{"formula": "MgTiN2", "sg": "I41/amd", "xc": "hybrid DFT (HSE06)", "net moment [μB per formula unit]": 0.00}